Simulation summary

Q: What does DD-RSH-CAM give for a V(O) center in Nb2O14S3 (space group Pna21, orthorhombic) (site 4a at 0.12 0.65 0.23)?
A: The (+1/+2) double donor level above the valence band is 3.10 eV, the (+1/+2) double donor level below the conduction band is 3.99 eV, the (0/+1) donor level above the valence band is 4.56 eV and the (0/+1) donor level below the conduction band is 2.52 eV.

Q: What does DFT-HSE06 give for a Mg(In) center in InCuSiS4 (space group I-4, tetragonal) (remark: further charges may be stable)?
A: The (−1/0) acceptor level above the valence band is 0.41 eV and the (−1/0) acceptor level below the conduction band is 2.30 eV.

Q: What does r2SCAN with HSE06 band edges give for a V(Zn) center in clinopyroxene zinc metasilicate (space group C2/c, monoclinic) (site 4e at 0 0.77 0.25)?
A: The (−2/−1) double acceptor level above the valence band is 2.29 eV and the (−2/−1) double acceptor level below the conduction band is 3.25 eV.

Q: What does DFT-HSE06 give for a Ga(Hg) center in Ga4HgP4Se (space group R3m, rhombohedral)?
A: The (0/+1) donor level above the valence band is 1.63 eV and the (0/+1) donor level below the conduction band is 0.00 eV.

Task: estimate the DFT-HSE06 result for an O(Se) center in guanajuatite (dibismuth triselenide) (site 4c at 0.22 0.25 0.3).
Answer: (0/+2) transition level above the valence band 0.61 eV and (0/+2) transition level below the conduction band 0.92 eV

Q: What does r2SCAN with HSE06 band edges give for an Al(Zn) center in Zn2Ge2AsP3 (space group C2, monoclinic)?
A: The (0/+1) donor level above the valence band is 1.76 eV and the (0/+1) donor level below the conduction band is 0.03 eV.

Q: What does r2SCAN with HSE06 band edges give for interstitial Ge in GeTa2O6 (space group Cc) (remark: further charges may be stable)?
A: The (+2/+4) transition level above the valence band is 1.42 eV, the (+2/+4) transition level below the conduction band is 1.88 eV and the (0/+2) transition level above the valence band is 3.00 eV.

Task: estimate the DFT-HSE06 result for a Ge(B) center in cristobalite-like boron orthophosphate.
Answer: (0/+1) donor level above the valence band 5.48 eV, (0/+1) donor level below the conduction band 4.04 eV, (−1/0) acceptor level above the valence band 5.53 eV and (−1/0) acceptor level below the conduction band 3.99 eV

Task: estimate the r2SCAN+rVV10 with HSE06 band edges result for a N(S) center in GeSb4S7 (space group P21/m, monoclinic) (site 2e at 0.26 0.25 0.46).
Answer: (−1/+1) transition level above the valence band 0.52 eV and (−1/+1) transition level below the conduction band 1.11 eV

Task: estimate the r2SCAN with HSE06 band edges result for Fe on the Dy site in Dy2O3 (space group P-3m1) (remark: 4f levels left out).
Answer: (+2/+3) triple donor level above the valence band 0.20 eV, (+2/+3) triple donor level below the conduction band 5.55 eV, (+1/+2) double donor level above the valence band 0.39 eV, (+1/+2) double donor level below the conduction band 5.36 eV, (0/+1) donor level above the valence band 1.04 eV and (0/+1) donor level below the conduction band 4.71 eV

Task: estimate the DFT-HSE06 result for Li on Cd's site in CdInPSe (space group R3m).
Answer: (−1/0) acceptor level above the valence band 0.05 eV and (−1/0) acceptor level below the conduction band 1.31 eV

Q: What does r2SCAN+rVV10 with HSE06 band edges give for a V(Bi) center in InBi3S6 (space group R3m, rhombohedral) (site 3a at 0 0 0)?
A: The (−3/+3) transition level above the valence band is 0.72 eV and the (−3/+3) transition level below the conduction band is 0.73 eV.